First-principles data

silver palladium chloride Ag$_{3}$PdCl$_{8}$ (No. 166) | r2SCAN+rVV10 | d$_{NN}$(Pd–Cl): 2.33 Å | d$_{NN}$(Ag–Cl): 2.50 Å
intermetallic Ta$_{6}$RuRh$_{5}$ (No. 71) | DFT-r2SCAN | d$_{NN}$(Ta–Rh): 2.75 Å | d$_{NN}$(Ta–Ru): 2.75 Å
Zn3AsI3 (Pm) | r2SCAN+rVV10 | d$_{NN}$(Zn–As): 2.37 Å | d$_{NN}$(Zn–I): 2.61 Å
intermetallic CeNi$_{2}$Sn$_{2}$ (No. 139) | DFT-r2SCAN | d$_{NN}$(Ni–Sn): 2.50 Å | d$_{NN}$(Ce–Ni): 3.41 Å
Ba2Sc2Bi2P (I4/mmm) | r2SCAN+rVV10 | d$_{NN}$(Sc–P): 2.50 Å | d$_{NN}$(Ba–P): 3.08 Å | d$_{NN}$(Sc–Bi): 3.27 Å
strontium silver silicide SrAg$_{2}$Si$_{2}$ (No. 129) | DFT-r2SCAN | d$_{NN}$(Ag–Si): 2.54 Å | d$_{NN}$(Sr–Si): 3.33 Å
intermetallic Er$_{2}$Pt (No. 62) | DFT-r2SCAN | d$_{NN}$(Er–Pt): 2.78 Å
P2Se7 (P-1) | r2SCAN+rVV10 | d$_{NN}$(P–Se): 2.10 Å | Se–Se nearest-neighbor distance: 2.34 Å